First-principles data

1. YAlO2S (P4mm): r2SCAN electronic band gap at the r2SCAN level without SOC 4.03 eV